Simulation summary

According to HSE06+D3(BJ), HfNbSnS6 (P-31c) (remark: doubtful: it includes the strain energy of another functional's geometry) has an energy relative to the P312 order of 1.345 meV/atom.